Calculated properties

PBE gives Pb2ZrHfO6 (P4mm) a unit cell volume (10 atoms) of 147.4 Å³.
r²SCAN predicts that lead tantalum oxide (PbTaO3) (Pm-3m) has a unit-cell volume of 66.61 Å³ and a number of formula units Z of 1.
r²SCAN gives ScHf2Cr9 intermetallic (R-3m) a cell volume V (hexagonal axes, 36 atoms) of 504.2 Å³ and a volume per atom of 14.01 Å³.
AM05 gives titanium oxide (TiO2) (P6_222) a unit-cell volume of 178.1 Å³, a number of formula units Z of 3 and a volume per atom of 19.79 Å³.
r²SCAN predicts that neodymium zirconium vanadium oxide (Nd2ZrVO6) (P2_1/c) has a volume of the unit cell (Z = 2) of 261.0 Å³.
rVV10 gives Hg3Ga3Te2SeI3 (P31m) a unit cell volume (12 atoms) of 398.4 Å³.
LDA predicts that In2SeS (P3m1) has a unit-cell volume (8 atoms) of 209.4 Å³ and a volume per atom of 26.18 Å³.
rev-vdW-DF2 gives Ge3SiC4 (P-6m2) a cell volume of 121.6 Å³ and a number of atoms in the cell of 8.
r²SCAN+rVV10 gives CsAg2ICl2 (P2_1/m) a unit cell volume of 373.1 Å³ and a number of formula units Z of 2.
r²SCAN predicts that Sc3RuRh2Al3 intermetallic (P-62m) has a cell volume V (9 atoms) of 150.5 Å³.
r²SCAN predicts that hexagonal HfB2 has a unit cell volume of 29.64 Å³, a number of atoms in the cell of 3 and a volume per atom of 9.881 Å³.
MS1 predicts that niobium vanadium oxide (NbVO5) (P4/nmm) has a cell volume (Z = 2) of 192.6 Å³ and a volume per atom of 13.76 Å³.
rev-vdW-DF2 gives lead sulfide (PbS3) (P-42_1m) a unit-cell volume of 176.9 Å³ and a number of formula units Z of 2.
N12 predicts that BaGa2B2O7 (R32) has a volume of the conventional unit cell (hexagonal axes, 36 atoms) of 554.7 Å³.
r²SCAN predicts that magnesium zinc manganese sulfide (MgZn2MnS4) (I-42m) has a cell volume V (Z = 2) of 334.1 Å³ and a volume per atom of 20.88 Å³.
r²SCAN gives strontium copper sulfide (Sr2Cu2S3) (C2/m) a unit cell volume (Z = 2) of 287.6 Å³.